At the r2SCAN with spin-orbit coupling, self-consistent level, PuNi3-type ThFe$_3$ shows a self-consistent anisotropy constant K in r2SCAN of 1.57 MJ/m³ and a self-consistent anisotropy energy per magnetic atom in r2SCAN of 0.214 meV.

According to r2SCAN with spin-orbit coupling, self-consistent, Y$_6$MnBi$_2$ (P$\bar{6}$2m) has a self-consistent anisotropy constant K in r2SCAN of 0.17 MJ/m³ and a self-consistent anisotropy energy per magnetic atom in r2SCAN of 0.278 meV.